Calculated properties

MgZn4S3Te2 (space group R3m)
functional: r2SCAN+SOC
remark: doubtful: it includes the strain energy of another functional's geometry
enthalpy of formation: -0.81 eV/atom

kesterite-type Cu2ZnSiTe4
functional: HSE06
calculated minimum direct band gap: 1.45 eV
calculated E_gap with SO coupling: 1.05 eV
measured: Cu2ZnSiTe4 (stannite, I-42m): band gap 1.47 eV (300 K, direct); Cu2ZnSiTe4 (tetragonal, I-42m): band gap 1.47 eV